{"compound": "BeAl2GeN4", "space_group": "Pmn21, #31", "method": "evGW0 from r²SCAN", "minimum direct band gap (evGW0) [eV]": 6.07}
{"compound": "Sr5Sn2P6", "space_group": "Pbam, #55", "method": "evGW0 from r²SCAN", "minimum direct band gap (evGW0) [eV]": 1.38}